Within r2SCAN, cubic WTc2Sn [Fm-3m, No. 225] is found to have a ρ(300 K) for 8 nm × 8 nm wire from r2SCAN of 52.5 uOhm cm.
Within r2SCAN, cubic LiMgIrAl [F-43m, No. 216] is found to have a ρ(300 K) for 8 nm × 8 nm wire from r2SCAN of 22.4 uOhm cm.
TiTaS2 [P-6m2] was studied in r2SCAN, where its ρ(300 K) for 8 nm × 8 nm wire from r2SCAN equals 23.2 uOhm cm.
Within r2SCAN, CrB-type ScSi [Cmcm, No. 63] is found to have a ρ(300 K) for 8 nm × 8 nm wire from r2SCAN of 13.7 uOhm cm.
Within r2SCAN, Pt2CuIn [I4/mmm] is found to have a ρ(300 K) for 8 nm × 8 nm wire from r2SCAN of 12.4 uOhm cm.
Within r2SCAN, hexagonal NbAl2B6 [P6/mmm, No. 191] is found to have a ρ(300 K) for 8 nm × 8 nm wire from r2SCAN of 25.8 uOhm cm.
cubic LiPd2Al [Fm-3m, No. 225] was studied in r2SCAN, where its ρ(300 K) for 8 nm × 8 nm wire from r2SCAN equals 17.2 uOhm cm.
CaNiAl4 [Cmcm] was studied in r2SCAN, where its ρ(300 K) for 8 nm × 8 nm wire from r2SCAN equals 17.8 uOhm cm.